DFT results

According to HSE06, Au on Ga's site in amorphous Ga2O3 (mean over sites) (remark: this method missed its lab check; a learned potential made the glass; often inside a band) has a vertical level above valence band (charge 0 to +1) of -0.05 eV, a vertical level below conduction band (charge 0 to +1) of 3.79 eV, a vertical level above valence band (charge 0 to -1) of 4.30 eV, a vertical level below conduction band (charge 0 to -1) of -0.55 eV, a vertical level above valence band (charge -1 to -2) of 4.26 eV and a vertical level below conduction band (charge -1 to -2) of -0.51 eV. According to r²SCAN, PbSi3Ge4 (space group R3m) (-0.75% (0001) biaxial strain) (remark: without LO-TO splitting) has a top optical phonon of 394 cm⁻¹.